rev-vdW-DF2 predicts that HgTeSe2 [C2/m] has a volume of the unit cell of 220.6 Å³ and a number of formula units Z of 2. DFT-PBEsol predicts that Ge3Hf3N8 [P-6] has a unit cell volume of 203.0 Å³ and a number of atoms in the cell of 14. DFT-r2SCAN predicts that Li7Hf14N18 [C2/m] has a unit cell volume of 844.7 Å³, a number of formula units Z of 2 and a volume per atom of 10.83 Å³. PET-OMat-S (machine-learned potential) gives CsCoS2 [Immm] (remark: doubtful: it relaxed to a cell whose proportions differ from the given one's by over 8%) a volume of the unit cell (16 atoms) of 460.8 Å³ and a volume per atom of 28.80 Å³. optB86b-vdW predicts that B2 cesium bromide has a unit cell volume (2 atoms) of 77.70 Å³. PET-OMat-S (machine-learned potential) predicts that Fe3CoPt4Ag4 [Pmm2] has a conventional cell volume (Z = 1) of 182.1 Å³. DFT-r2SCAN predicts that ordered Cs0.5Na0.5Au [Pnma] has a unit-cell volume (16 atoms) of 515.4 Å³ and a volume per atom of 32.21 Å³. r2SCAN+rVV10 predicts that HoOCl (holmium oxychloride) [R-3m] has a conventional cell volume (hexagonal axes, Z = 6) of 337.1 Å³. WC gives InGa3Al2Sb6 [P3m1] a volume of the unit cell (12 atoms) of 363.4 Å³. DFT-r2SCAN predicts that Ti4CrGe3 [P-31m] has a unit-cell volume (16 atoms) of 245.4 Å³. DFT-PBEsol gives double perovskite barium magnesium tungstate a volume of the unit cell of 529.1 Å³ and a number of atoms in the cell of 40. DFT-r2SCAN gives AuGaZrO4 [P-1] a unit-cell volume of 720.2 Å³ and a number of atoms in the cell of 56. DFT-r2SCAN predicts that Ta5Mo4Pd [P4/mmm] has a cell volume V of 166.7 Å³ and a number of formula units Z of 1. DFT-PBE predicts that SiC (silicon carbide) [P-6m2] has a conventional cell volume (Z = 1) of 18.25 Å³. DFT-r2SCAN predicts that SrPbF6 (strontium hexafluoroplumbate) [R-3] has a unit cell volume (hexagonal axes) of 325.0 Å³ and a number of atoms in the cell of 24. r2SCAN+rVV10 predicts that LiTlCu2Cd2In2S8 [Pmm2] has a unit cell volume (16 atoms) of 360.6 Å³ and a volume per atom of 22.54 Å³. DFT (LDA) predicts that CH3BCl5NSi [P21/m] has a unit cell volume of 389.9 Å³, a number of formula units Z of 2 and a volume per atom of 16.25 Å³. DFT-r2SCAN gives MnAgAu2S4 [I-42m] a volume of the unit cell of 343.3 Å³ and a number of formula units Z of 2. DFT-PBE gives BaU2Au6 [P6/mmm] a unit cell volume (Z = 1) of 217.5 Å³. DFT-r2SCAN predicts that Mg3ZnGa3 [C2/m] has a volume of the conventional unit cell of 529.5 Å³ and a number of atoms in the cell of 28. MACE-MPA-0 (machine-learned potential) predicts that AgScInAl [Pmmm] has a cell volume V (Z = 1) of 78.65 Å³. r2SCAN+rVV10 gives CoNi2P [I-4] a conventional cell volume (Z = 8) of 334.1 Å³. MACE-MPA-0 (machine-learned potential) predicts that HfNi6Ge [P-6m2] has a volume of the unit cell of 97.69 Å³ and a number of atoms in the cell of 8. DFT-r2SCAN predicts that Sr3Sc2O5Te [P4/mmm] has a unit-cell volume of 190.6 Å³ and a number of formula units Z of 1.